{"formula": "Mg2PtSiSr", "sg": "I4mm, No. 107", "xc": "DFT-r2SCAN", "L* value": 80, "CIE a*": -2, "CIELAB yellow-blue coordinate b*": 0.00, "C*ab": 2}
{"formula": "Ge2V", "sg": "I4/mcm, No. 140", "xc": "DFT-r2SCAN", "L* value": 78, "CIE a*": 1, "CIELAB yellow-blue coordinate b*": 1, "C*ab": 2}
{"formula": "HNi", "sg": "Fm-3m, No. 225", "xc": "DFT-r2SCAN", "L* value": 77, "CIE a*": 2, "CIELAB yellow-blue coordinate b*": 4, "C*ab": 5}
{"formula": "B4Ba2Ir3Rh2", "sg": "Fmmm, No. 69", "xc": "DFT-r2SCAN", "L* value": 73, "CIE a*": 2, "CIELAB yellow-blue coordinate b*": 6, "C*ab": 6}
{"formula": "Ga2Ir2NiZnZr3", "sg": "Amm2, No. 38", "xc": "DFT-r2SCAN", "L* value": 78, "CIE a*": 1, "CIELAB yellow-blue coordinate b*": -1, "C*ab": 1}
{"formula": "Ca4SnBi2", "sg": "C2/m", "xc": "r2SCAN+rVV10", "L* value": 72, "CIE a*": 3, "CIELAB yellow-blue coordinate b*": -1, "C*ab": 3}
{"formula": "Al2Ga8Mg", "sg": "P-1, No. 2", "xc": "DFT-r2SCAN", "L* value": 96, "CIE a*": 0.00, "CIELAB yellow-blue coordinate b*": -1, "C*ab": 1}
{"formula": "Au3Sr2Zn5", "sg": "P-4m2, No. 115", "xc": "DFT-r2SCAN", "L* value": 88, "CIE a*": -6, "CIELAB yellow-blue coordinate b*": 9, "C*ab": 11}
{"formula": "B2RuW2", "sg": "P4/mnc, No. 128", "xc": "DFT-r2SCAN", "L* value": 83, "CIE a*": 1, "CIELAB yellow-blue coordinate b*": 6, "C*ab": 6}
{"formula": "IrMg2Si2", "sg": "P4/mbm, No. 127", "xc": "DFT-r2SCAN", "L* value": 71, "CIE a*": 0.00, "CIELAB yellow-blue coordinate b*": -2, "C*ab": 2}
{"formula": "In2Sn2Sr3", "sg": "C2/m, No. 12", "xc": "DFT-r2SCAN", "L* value": 74, "CIE a*": -3, "CIELAB yellow-blue coordinate b*": 2, "C*ab": 3}
{"formula": "Pt5Pu", "sg": "F-43m, No. 216", "xc": "DFT-r2SCAN", "L* value": 82, "CIE a*": -1, "CIELAB yellow-blue coordinate b*": 2, "C*ab": 2}